Simulation summary

| Crystal | Symmetry | Method | Volume of the unit cell (hexagonal axes) [Å³] | Number of atoms in the cell |
|---|---|---|---|---|
| Mg3CdSe4 | R-3m | BEEF-vdW | 526.6 | 24 |